Computed values

formula	symmetry	theory	result
YbAsS	Pnma	DFT-r2SCAN	closest As–As contact distance 2.46 Å; nearest-neighbour bond length d(Yb–S) 2.74 Å
Rb<sub>5</sub>BrCl<sub>4</sub>	C2/m	r2SCAN+rVV10	nearest-neighbour bond length d(Rb–Cl) 3.26 Å; nearest-neighbour bond length d(Rb–Br) 3.37 Å
VFe<sub>4</sub>Ga	C2/m	DFT-r2SCAN	closest Fe–Fe contact distance 2.46 Å; nearest-neighbour bond length d(V–Fe) 2.50 Å; nearest-neighbour bond length d(Fe–Ga) 2.55 Å
Al(HPO<sub>4</sub>)(H<sub>2</sub>PO<sub>4</sub>)·H<sub>2</sub>O	P2<sub>1</sub>/c	r2SCAN+rVV10	nearest-neighbour bond length d(H–O) 0.98 Å; nearest-neighbour bond length d(P–O) 1.50 Å; nearest-neighbour bond length d(Al–O) 1.84 Å
Bi2SeCl	R-3m	r2SCAN+rVV10	nearest-neighbour bond length d(Bi–Se) 2.85 Å; nearest-neighbour bond length d(Bi–Cl) 2.95 Å; closest Bi–Bi contact distance 3.00 Å
Cs<sub>4</sub>Np<sub>3</sub>VS<sub>8</sub>	R-3m	r2SCAN+rVV10	nearest-neighbour bond length d(V–S) 2.67 Å; nearest-neighbour bond length d(Np–S) 2.78 Å; nearest-neighbour bond length d(Cs–S) 3.42 Å
TaW<sub>3</sub>	P4/mmm	DFT-r2SCAN	nearest-neighbour bond length d(Ta–W) 2.77 Å; closest W–W contact distance 2.77 Å
Tb<sub>2</sub>RuB<sub>6</sub>	Pbam	DFT-r2SCAN	closest B–B contact distance 1.72 Å; nearest-neighbour bond length d(Ru–B) 2.35 Å; nearest-neighbour bond length d(Tb–B) 2.61 Å
elpasolite Cs2NaLuCl6	Fm-3m	r2SCAN+rVV10	nearest-neighbour bond length d(Lu–Cl) 2.57 Å; nearest-neighbour bond length d(Na–Cl) 2.71 Å; nearest-neighbour bond length d(Cs–Cl) 3.73 Å
SrCaMgSbP	Cmc2<sub>1</sub>	r2SCAN+rVV10	nearest-neighbour bond length d(Mg–P) 2.59 Å; nearest-neighbour bond length d(Mg–Sb) 2.90 Å; nearest-neighbour bond length d(Ca–P) 2.94 Å; nearest-neighbour bond length d(Sr–P) 3.00 Å
Y<sub>3</sub>Ni<sub>2</sub>Ge<sub>4</sub>	C2/m	DFT-r2SCAN	nearest-neighbour bond length d(Ni–Ge) 2.26 Å; nearest-neighbour bond length d(Y–Ni) 3.00 Å; nearest-neighbour bond length d(Y–Ge) 3.02 Å
Sc<sub>2</sub>Zr<sub>2</sub>BiSb	I4mm	DFT-r2SCAN	nearest-neighbour bond length d(Sc–Sb) 2.95 Å; closest Zr–Zr contact distance 2.97 Å; nearest-neighbour bond length d(Sc–Bi) 3.00 Å
Cs<sub>3</sub>OF	P2<sub>1</sub>/m	r2SCAN+rVV10	nearest-neighbour bond length d(Cs–O) 2.58 Å; nearest-neighbour bond length d(Cs–F) 2.82 Å
Ba<sub>5</sub>Sb<sub>3</sub>F	I4/mcm	r2SCAN+rVV10	nearest-neighbour bond length d(Ba–F) 2.62 Å; nearest-neighbour bond length d(Ba–Sb) 3.40 Å
YScZnAl	F-43m	DFT-r2SCAN	nearest-neighbour bond length d(Sc–Zn) 3.01 Å; nearest-neighbour bond length d(Y–Al) 3.01 Å; nearest-neighbour bond length d(Y–Zn) 3.01 Å
Li<sub>4</sub>CuTaO<sub>6</sub>	C2	DFT-r2SCAN	nearest-neighbour bond length d(Cu–O) 1.99 Å; nearest-neighbour bond length d(Ta–O) 1.99 Å; nearest-neighbour bond length d(Li–O) 2.04 Å
CuAu<sub>6</sub>Ga	I4/mmm	DFT-r2SCAN	nearest-neighbour bond length d(Au–Ga) 2.71 Å; nearest-neighbour bond length d(Cu–Au) 2.71 Å; closest Au–Au contact distance 2.91 Å
C6H9ClN2O2	C2/c	r2SCAN+rVV10	nearest-neighbour bond length d(H–O) 1.00 Å; nearest-neighbour bond length d(H–N) 1.04 Å; nearest-neighbour bond length d(C–H) 1.09 Å; nearest-neighbour bond length d(C–N) 1.32 Å; nearest-neighbour bond length d(C–O) 1.32 Å; closest C–C contact distance 1.35 Å
Ir<sub>11</sub>Zn<sub>6</sub>B<sub>5</sub>	Pmm2	DFT-r2SCAN	nearest-neighbour bond length d(Ir–B) 2.09 Å; closest Zn–Zn contact distance 2.51 Å; nearest-neighbour bond length d(Ir–Zn) 2.61 Å; nearest-neighbour bond length d(Zn–B) 2.61 Å
Ca3MgNi2	C2/m	r2SCAN+rVV10	closest Ni–Ni contact distance 2.32 Å; nearest-neighbour bond length d(Mg–Ni) 2.60 Å; nearest-neighbour bond length d(Ca–Ni) 2.82 Å
Cs4AcPa3O12	Im-3m, no. 229	DFT-r2SCAN	nearest-neighbour bond length d(Pa–O) 2.05 Å; nearest-neighbour bond length d(Ac–O) 2.47 Å; nearest-neighbour bond length d(Cs–O) 3.20 Å
SrAu<sub>9</sub>Bi<sub>2</sub>	R-3m	DFT-r2SCAN	closest Au–Au contact distance 2.81 Å; nearest-neighbour bond length d(Au–Bi) 3.25 Å; nearest-neighbour bond length d(Sr–Au) 3.27 Å
Zr<sub>2</sub>PdSb	P2<sub>1</sub>/m	DFT-r2SCAN	nearest-neighbour bond length d(Pd–Sb) 2.73 Å; nearest-neighbour bond length d(Zr–Pd) 2.73 Å; nearest-neighbour bond length d(Zr–Sb) 2.91 Å
V<sub>4</sub>MnGa	P4/mmm	DFT-r2SCAN	closest V–V contact distance 2.59 Å; nearest-neighbour bond length d(V–Ga) 2.62 Å; nearest-neighbour bond length d(V–Mn) 2.66 Å